PET-OMat-S (machine-learned potential) run on CoPt5Fe2 in I4/mmm, no. 139 finished: c44 = 120.4 GPa, Hill-averaged Poisson ratio = 0.271, longitudinal wave velocity of the polycrystalline aggregate = 4.324 km s⁻¹, aggregate shear-wave velocity VS = 2.423 km s⁻¹, θD from elastic constants = 330.5 K
SevenNet-0 (machine-learned potential) run on LaNiSiN in P4/nmm, no. 129 finished: c44 = 47.23 GPa, Hill-averaged Poisson ratio = 0.375, longitudinal wave velocity of the polycrystalline aggregate = 5.348 km s⁻¹, aggregate shear-wave velocity VS = 2.389 km s⁻¹, θD from elastic constants = 323.1 K
DFT-LDA run on K2Cu in P6/mmm, no. 191 finished: c44 = 2.18 GPa
SevenNet-0+D3(BJ) (machine-learned potential) run on HfSn4Se10 in P-3m1, no. 164 (remark: doubtful: it relaxed to a cell whose proportions differ from the given one's by over 8%) finished: c44 = 8.28 GPa, Hill-averaged Poisson ratio = 0.320
PET-OMAD-S (machine-learned potential) run on Ta8Hg in I4/mmm finished: c44 = 73.43 GPa, Hill-averaged Poisson ratio = 0.390
PET-MAD-S 1.6 (machine-learned potential) run on Al5P2Sb3 in R3m, no. 160 finished: c44 = 29.92 GPa, Hill-averaged Poisson ratio = 0.271, Vickers hardness HV from an empirical formula = 4.874 GPa, longitudinal wave velocity of the polycrystalline aggregate = 5.324 km s⁻¹, aggregate shear-wave velocity VS = 2.983 km s⁻¹, θD from elastic constants = 334.8 K
PET-OMat-S (machine-learned potential) run on Cu3C in R-3c finished: c44 = 33.30 GPa, frequency of the highest optical mode at Γ in the computed cell = 658.6 1/cm, Hill-averaged Poisson ratio = 0.368, longitudinal wave velocity of the polycrystalline aggregate = 3.742 km s⁻¹, aggregate shear-wave velocity VS = 1.712 km s⁻¹, θD from elastic constants = 254.8 K
PET-MAD-S 1.6+D3(BJ) (machine-learned potential) run on In2Ga2S3Se in P3m1, no. 156 finished: c44 = 9.78 GPa, Hill-averaged Poisson ratio = 0.266